Simulation summary

1. Zr4Nb2C3N3 (space group P-3m1): PET-OMat-S (machine-learned potential) volume of the conventional unit cell 145.3 Å³, number of formula units Z 1
2. C14 TiCr2: r2SCANh volume of the conventional unit cell 159.8 Å³, number of formula units Z 4
3. rhombohedral B4 C1 (space group R-3m): r2SCAN+rVV10 volume of the conventional unit cell (hexagonal axes) 735.8 Å³, number of atoms in the cell 45
4. SmPtGeBr7 (space group C2/m): r2SCAN+rVV10 volume of the conventional unit cell (Z = 4) 1142 Å³
5. tetragonal Hf1 Pt1 (space group P4/nmm): OFR2 volume of the conventional unit cell 73.87 Å³, number of atoms in the cell 4
6. tetragonal Be1 Cu6 Se2 (space group P-4m2): PBEsol volume of the conventional unit cell (9 atoms) 125.2 Å³
7. rhombohedral Pt3 S8 (space group R-3): HSE06 volume of the conventional unit cell (hexagonal axes) 596.3 Å³, number of atoms in the cell 33
8. monoclinic As1 Ba1 K1 S4 (space group P2_1/m): r2SCAN+rVV10 volume of the conventional unit cell 393.8 Å³, number of formula units Z 2
9. orthorhombic In1 O3 Y1 (space group Ibca): HSE06 volume of the conventional unit cell (80 atoms) 1118 Å³, volume per atom 13.97 Å³
10. rhombohedral Si1 Sn1 (space group R-3m): TPSS volume of the conventional unit cell (hexagonal axes) 665.6 Å³, number of formula units Z 12
11. BaSrTi2O6 (space group I4mm): rigid-ion Morse (force field) (remark: doubtful) volume of the conventional unit cell 249.3 Å³, number of atoms in the cell 20, volume per atom 12.46 Å³
12. tetragonal Ag1 Au2 Zn1 (space group P4/mmm): MACE-MPA-0 (machine-learned potential) volume of the conventional unit cell (Z = 1) 68.48 Å³
13. famatinite-type In0.25Ga0.75N: r2SCAN volume of the conventional unit cell (16 atoms) 197.1 Å³
14. tetragonal Ga1 In1 P2 (space group P4/mmm): PW91 volume of the conventional unit cell 83.12 Å³, number of formula units Z 1, volume per atom 20.78 Å³
15. rhombohedral Co3 Ga3 Mn1 Pb1 (space group R3): PBEsol volume of the conventional unit cell (hexagonal axes) 332.6 Å³, number of atoms in the cell 24, volume per atom 13.86 Å³
16. tetragonal Co2 Zn1 Zr2 (space group P4/mbm): r2SCAN volume of the conventional unit cell (Z = 2) 162.0 Å³
17. V6O7F5 (space group P1): r2SCAN+U volume of the conventional unit cell (Z = 1) 194.0 Å³, volume per atom 10.78 Å³
18. cubic Ba2 In1 O6 Ta1 (space group Fm-3m): HSE06 volume of the conventional unit cell (Z = 4) 569.6 Å³
19. orthorhombic C1 Ca1 O3 (space group Pnma): MACE-MPA-0 (machine-learned potential) volume of the conventional unit cell (20 atoms) 256.7 Å³
20. monoclinic Ga2 P1 Sb1 (space group C2/m): r2SCAN volume of the conventional unit cell 160.6 Å³, number of formula units Z 2
21. hexagonal Fe3 Se3 Tl1 (space group P6_3/m): PET-OMat-S (machine-learned potential) volume of the conventional unit cell 305.6 Å³, number of formula units Z 2
22. tetragonal Ga1 O4 P1 (space group I-4): HSE06 volume of the conventional unit cell (Z = 2) 185.4 Å³
23. orthorhombic Au3 In1 (space group Cmmm): PBEsol volume of the conventional unit cell 147.7 Å³, number of atoms in the cell 8, volume per atom 18.46 Å³
24. orthorhombic Cu2 O5 Sr2 (space group Pbam): r2SCAN volume of the conventional unit cell 220.7 Å³, number of atoms in the cell 18, volume per atom 12.26 Å³